First-principles data

* Ti2SiGeO8 (I-4m2): PBEsol unit cell volume 241.4 Å³, number of formula units Z 2, volume per atom 10.06 Å³
* LuPt (Pnma): r2SCAN unit cell volume (8 atoms) 166.2 Å³